Simulation summary

- Ba4Pt [R-3m]: r2SCAN+rVV10 unit-cell volume (hexagonal axes, Z = 3) 792.8 Å³
- CuGeAsS [R3m, No. 160]: r2SCAN meta-GGA unit-cell volume (hexagonal axes, Z = 3) 240.6 Å³
- Cd4OS3 [Pmn21, No. 31]: r2SCAN+rVV10 unit-cell volume 358.6 Å³, number of atoms in the cell 16
- KNa2ZnF5 [Immm]: r2SCAN meta-GGA unit-cell volume 246.6 Å³, number of formula units Z 2
- CdZn2In2O6 [R3m, No. 160]: GGA-PBEsol unit-cell volume (hexagonal axes) 444.8 Å³, number of atoms in the cell 33
- Sn2GeSi3N8 [Pm, No. 6]: r2SCAN+rVV10 unit-cell volume 172.4 Å³, number of formula units Z 1, volume per atom 12.31 Å³
- FrBiF6 [Fm-3m, No. 225]: r2SCAN meta-GGA unit-cell volume (Z = 4) 1037 Å³
- Li2AuSn [F-43m, No. 216]: GGA-PBEsol unit-cell volume 268.5 Å³, number of atoms in the cell 16
- CuGe2As3 [Imm2, No. 44]: DFT-LDA unit-cell volume 262.8 Å³, number of formula units Z 2
- Ba2BiTaO6 [C2/m, No. 12]: WC unit-cell volume 314.2 Å³, number of atoms in the cell 20, volume per atom 15.71 Å³
- Ba2AuO2Br [R-3m]: MACE-MPA-0 (machine-learned potential) unit-cell volume (hexagonal axes, 18 atoms) 512.0 Å³, volume per atom 28.45 Å³
- Hg4SeTe2S [Pm, No. 6]: PET-OMat-S (machine-learned potential) unit-cell volume 261.5 Å³, number of atoms in the cell 8
- Ag2AlTlS4 [I-4]: GGA-PBEsol unit-cell volume (16 atoms) 363.4 Å³
- KTO [Pm-3m, No. 221]: GGA-PBE unit-cell volume (5 atoms) 65.20 Å³
- diiron phosphide [P-62m, No. 189]: BLYP unit-cell volume 105.2 Å³, number of formula units Z 3
- ZrTi2C3 [P-3m1]: r2SCAN+rVV10 unit-cell volume (6 atoms) 66.42 Å³